* TlGaSeTe, freestanding sheet: PBE+D3 DOS within ~0.2 eV of EF 0.093 states/eV per atom
* CaRh₂P₂ [I4/mmm]: DFT (PBEsol) DOS within ~0.2 eV of EF 0.567 states/eV per atom, Drude plasma energy ħω_p averaged over directions 3.026 eV, ab-plane unscreened plasma frequency 2.482 eV, unscreened plasma frequency along c 3.893 eV, directionally averaged resistivity–mean free path product 20.15 10⁻¹⁶ Ω m², product of resistivity and electron mean free path in the ab plane 28.35 10⁻¹⁶ Ω m²
* InTe [Fm-3m]: PW91 DOS within ~0.2 eV of EF 0.457 states/eV per atom, average Fermi velocity 10.09 10⁵ m/s
* ScAg₂ [I4/mmm], lattice fixed to that of ScCu₂: DFT (PBE) DOS within ~0.2 eV of EF 0.331 states/eV per atom, average Fermi velocity 5.655 10⁵ m/s
* TaMo₂ [Fmmm]: DFT (PBEsol) DOS within ~0.2 eV of EF 0.506 states/eV per atom, average Fermi velocity 7.818 10⁵ m/s, arithmetic mean of the Voigt and Reuss shear moduli 108.1 GPa, Young's modulus (Voigt–Reuss–Hill average) 284.5 GPa, Poisson's ratio (Hill) 0.316, longitudinal sound velocity vl (polycrystalline) 5.588 km/s
* WB [P-6m2]: DFT-LDA DOS within ~0.2 eV of EF 0.835 states/eV per atom, average Fermi velocity 4.372 10⁵ m/s
* cubic Laves phase CaAl₂: LAK DOS within ~0.2 eV of EF 0.420 states/eV per atom
* TaVN2 [Imm2]: WC (remark: doubtful) DOS within ~0.2 eV of EF 0.092 states/eV per atom
* IrCu [P4/mmm]: DFT (PBE) DOS within ~0.2 eV of EF 1.565 states/eV per atom, average Fermi velocity 3.337 10⁵ m/s, arithmetic mean of the Voigt and Reuss shear moduli 71.67 GPa, Young's modulus (Voigt–Reuss–Hill average) 194.6 GPa, stiffness matrix element C11 355.6 GPa, stiffness matrix element C12 185.4 GPa
* HfWMoC₃ [P3m1]: r2SCAN meta-GGA DOS within ~0.2 eV of EF 0.462 states/eV per atom
* LuNi₂ Laves phase [Fd-3m]: DFT (PBEsol) DOS within ~0.2 eV of EF 0.622 states/eV per atom, arithmetic mean of the Voigt and Reuss shear moduli 62.65 GPa, Young's modulus (Voigt–Reuss–Hill average) 164.6 GPa, stiffness matrix element C11 209.0 GPa, stiffness matrix element C12 115.8 GPa, stiffness matrix element C44 76.38 GPa
* TiSnS₂Se₂, freestanding sheet: DFT (PBEsol) DOS within ~0.2 eV of EF 0.180 states/eV per atom
* SrGa₄ [I4/mmm]: DFT (PBE) DOS within ~0.2 eV of EF 0.212 states/eV per atom
* fluorite-type PtGa2 [Fm-3m], -1% biaxial strain in the (110) plane: DFT (PBEsol) DOS within ~0.2 eV of EF 0.373 states/eV per atom, average Fermi velocity 10.63 10⁵ m/s, Drude plasma energy ħω_p averaged over directions 8.311 eV, directionally averaged resistivity–mean free path product 8.035 10⁻¹⁶ Ω m², average of the two in-plane principal stresses (tension taken as positive) -1.558 GPa
* NiZnAl₄(100) surface [I422], 6.0 Å slab: DFT-LDA DOS within ~0.2 eV of EF 0.418 states/eV per atom
* Y₂C [R-3m]: LDA (VWN) DOS within ~0.2 eV of EF 0.945 states/eV per atom, average Fermi velocity 2.301 10⁵ m/s